DFT results

La4Ni3Ge (space group #25) / r²SCAN / unit cell volume 189.0 Å³ / number of atoms in the cell 8